Computed values

## orthorhombic Zr<sub>36</sub>Ni<sub>11</sub>BiN<sub>12</sub> [Pmm2, no. 25]
r2SCAN results
unit cell volume (60 atoms): 986.4 Å³

## monoclinic Pb<sub>2</sub>SeTe [C2/m, no. 12]
GFN1-xTB (tight binding) results
unit-cell volume: 444.8 Å³
number of formula units Z: 4

## LaScGa [I4/mmm]
PBE results
conventional cell volume (Z = 4): 320.0 Å³

## MgCdSe2 [I-42d]
PBEsol results
conventional cell volume: 434.3 Å³
number of formula units Z: 4